| formula | space group | case | theory | remark | result | lab value |
|---|---|---|---|---|---|---|
| hexagonal AlSe | P6₃/mmc | T/K = 600 | r²SCAN+rVV10 | - | κ-weighted median phonon group velocity for transport along the least conductive direction 1.4 km s⁻¹; median heat-carrier lifetime in the least thermally conductive direction 26 ps | - |
| HgSnSTe | P21/m | - | DFT-PBEsol | - | average volume per atom 26 Å3/atom | - |
| monoclinic Cs₂TiSe₃ | C2/m | - | r²SCAN+rVV10 | - | average electron effective mass 5.00 m_e | - |
| orthorhombic Hf(SO₄)₂ | Pnma | p-type carriers | HSE06 with spin–orbit coupling | The holes are so heavy that they may hop rather than move in bands, which the calculation assumes | absolute Seebeck coefficient S(T = 300 K) at doping level N = 1e+18 cm⁻³ 751 μV/K; absolute Seebeck coefficient S(T = 300 K) at doping level N = 1e+19 cm⁻³ 553 μV/K; absolute Seebeck coefficient S(T = 300 K) at doping level N = 1e+20 cm⁻³ 356 μV/K; absolute Seebeck coefficient S(T = 300 K) at doping level N = 1e+21 cm⁻³ 172 μV/K | - |
| C24H30Cd2N2O10 | P-1 | - | r²SCAN+rVV10 | - | shear modulus μ 8.0 GPa; elastic modulus (E) 21.2 GPa; Poisson's ratio (μ) 0.32; density ρ 2.02 g/cm3; bulk modulus of elasticity 18.1 GPa; universal elastic anisotropy index 1.2 | - |
| orthorhombic SrYO(BO₃) | Pnma | conduction electrons | r²SCAN with spin–orbit coupling | - | absolute Seebeck coefficient S(T = 300 K) at doping level N = 1e+18 cm⁻³ -421 μV/K; absolute Seebeck coefficient S(T = 300 K) at doping level N = 1e+19 cm⁻³ -230 μV/K; absolute Seebeck coefficient S(T = 300 K) at doping level N = 1e+20 cm⁻³ -79 μV/K; absolute Seebeck coefficient S(T = 300 K) at doping level N = 1e+21 cm⁻³ -29 μV/K | - |
| hexagonal SiGe | P6₃/mmc | - | PET-MAD-S 1.6 (machine-learned potential) | - | ΔHf 0.5 eV per atom | - |
| α-Ta₂C | - | - | DFT-r2SCAN | - | a-axis CTE at room temperature 4.4 ×10⁻⁶ K⁻¹; b-axis CTE at room temperature 4.4 ×10⁻⁶ K⁻¹; coefficient of thermal expansion (CTE) in the c direction at room temperature 4.3 ×10⁻⁶ K⁻¹ | linear thermal expansion coefficient = 7.8 10⁻⁶/K |
| Hf2Ti3C4 | C2/m | - | DFT-r2SCAN | - | density ρ 8.26 g/cm3; energy relative to competing phases 54 meV atom⁻¹; cohesion energy 7.31 eV per atom; density of states at the Fermi energy 0.25 per eV per atom | - |
| tetragonal HfTiSi | P4/nmm | - | PET-OMat-S (machine-learned potential) | without LO-TO splitting | ω_max(Γ) 339 1/cm | - |
| cubic Sc₂NiCu | Fm3̄m | - | DFT-r2SCAN | - | Im ε_inter at ħω = 3 eV 8.6; Im ε_inter at ħω = 5 eV 7.1 | - |
| Y2GeTe | R-3m | - | r²SCAN+rVV10 | - | calculated band gap 0.0 eV | - |